1. α-TiNBr (Pmmn), interstitial Ti: r²SCAN+rVV10 with HSE06 band edges (remark: further charges may be stable) (3+/4+) level relative to the valence band maximum 1.20 eV
2. ZrSbSe4 (C2/m): r²SCAN+rVV10 ħω_p (intraband, unscreened) 2.68 eV, lowest unscreened intraband plasma energy over electric-field directions 1.04 eV, lowest plasmon frequency 8.52 eV, interband transition threshold 0.46 eV, αs (opaque sample) 67 %, daylight transmission at 10 nm thickness 56 %
3. Al2MgI8 (C2/m): r²SCAN+rVV10 hole mass along the b-axis 0.82 m₀, m* of holes at 28° from the normal to (001) 3.7 m₀, mh* at 4° from [10−1] 8.4 m₀
4. HfLa2O5 (Pnma), hole-type charge carriers: r²SCAN with spin–orbit coupling (PF/τ)_max (900 K) 11 ×10¹⁰ W/(m K² s)
5. Pt3Zr (P63/mmc): DFT-r2SCAN heat of formation -1.10 eV per atom
6. Os2Ba6ON6 (R-3): DFT-r2SCAN intraband plasma frequency 0.61 eV, root mean square (RMS) electron velocity on the Fermi surface 1.13 ×10⁵ m/s, λ × ρ0 162 ×10⁻¹⁶ Ω m², ωp,min 0.56 eV, plasma frequency along the direction where it is highest 0.70 eV, best-axis ρλ 124 ×10⁻¹⁶ Ω m²
7. Ba6As2IBr3 (C2/m): r²SCAN+rVV10 DOS(EF) (with SOC) 0.36 per eV per atom
8. CsLuMo2O8 (P-3m1): DFT-HSE06 computed minimum direct energy gap 5.58 eV, computed Eg^SOC 5.55 eV, computed lowest direct bandgap including spin-orbit interaction 5.55 eV
9. Pt6TiMg (P4/mmm): r²SCAN+SOC D(E) averaged from about 0.4 eV below to about 0.4 eV above EF 0.566 states/eV per atom
10. sinoite (Si2ON2), phosphorus substitutional on oxygen (P(O)), defect formation energy minimized over growth conditions: r²SCAN with HSE06 band edges defect formation energy at mid-gap 2.37 eV
11. Sn3GeO8 (Immm), antisite germanium on the tin sublattice (Ge(Sn)), crystallographic site 4f, (x, y, z) = (0.25, 0.5, 0): r²SCAN with HSE06 band edges ZPL of the conduction-band-to-defect transition (initial charge state +1) 2.36 eV, relaxation energy for electron capture in charge state +1 1.07 eV, mean phonon energy ħω for electron capture at q = +1 56 meV, lower-bound Huang-Rhys factor for capture of an electron by the defect with charge +1 19.1, classical energy barrier to non-radiative electron capture by the defect in charge state +1 0.38 eV, emission peak energy for radiative electron capture in charge state +1 1.28 eV
12. MgCd3Te4 (P3m1), +2% uniaxial strain along [1-100]: RS-DDH computed E_gap 1.84 eV
13. CdAg4Si2S7 (Cc), silicon vacancy defect (Vac(Si)), 4a (0.14, 0.19, 0.72), allowed μi giving the lowest defect ΔHf: r²SCAN with HSE06 band edges formation energy in the 0 charge state with the Fermi level at the valence band maximum 1.32 eV, formation energy in the -2 charge state with the Fermi level at the valence band maximum 3.69 eV, formation energy in the -4 charge state with the Fermi level at the valence band maximum 8.28 eV
14. Zn2Cu2CaBa (P-3m1): DFT-r2SCAN ħω_p (intraband, unscreened) 4.57 eV, lowest unscreened intraband plasma energy over electric-field directions 2.32 eV, lowest plasmon frequency 10.52 eV, plasmonic figure of merit −ε′/ε″ at 633 nm 0.80, αs (opaque sample) 31 %, daylight transmission at 10 nm thickness 34 %
15. RuRbS2 (C2/c): DFT-r2SCAN heat of formation -0.80 eV per atom
16. CaMgPt2Ga (I-4m2): DFT-r2SCAN interband ε2 at 0.5 eV 51, interband ε2 at 0.75 eV 26, interband ε2 at 1 eV 27, interband ε2 at 1.25 eV 26, interband ε2 at 1.5 eV 16, interband ε2 at 2 eV 12